Simulation summary

SrCo2P4 (I4/mmm) / MACE-MPA-0 (machine-learned potential) / conventional cell volume (Z = 2) 233.0 Å³ / volume per atom 16.64 Å³
Sc2Mn4Fe3C3 (C2/c) / r2SCAN / unit-cell volume (Z = 4) 563.0 Å³ / volume per atom 11.73 Å³
AgBaErS3 (silver barium erbium sulfide) (C2/m) / PBE / unit cell volume (24 atoms) 591.8 Å³
CoFe (P-6m2) / MEAM (force field) (remark: not the ground state) / unit cell volume 22.86 Å³ / number of formula units Z 1
Y-Sc-Zn compound Y2ScZn (P4mm) / PET-OMAD-S (machine-learned potential) / volume of the conventional unit cell (Z = 1) 98.32 Å³ / volume per atom 24.58 Å³
Zr-W compound Zr6W (R-3) / PET-OMAD-S (machine-learned potential) / unit cell volume (hexagonal axes) 441.6 Å³ / number of formula units Z 3
TbCuAs2 (terbium copper arsenide) (P4/nmm) / r2SCAN / unit cell volume (8 atoms) 149.8 Å³
Sn2ZrF8 (tin zirconium fluoride) (C2/m) / rVV10 / volume of the conventional unit cell 377.3 Å³ / number of atoms in the cell 22
BTeTh2 (R-3m) / r2SCAN+rVV10 / cell volume (hexagonal axes, Z = 3) 319.4 Å³
Se (C2) / r2SCAN+D3(BJ) / unit cell volume (6 atoms) 162.1 Å³
Ta-W-Ru compound TaWRu6 (P4/mmm) / PET-OMat-S (machine-learned potential) / cell volume (Z = 1) 116.7 Å³
AlB3Ga3N7 (R3m) / PBEsol / volume of the unit cell (hexagonal axes) 372.1 Å³ / number of formula units Z 3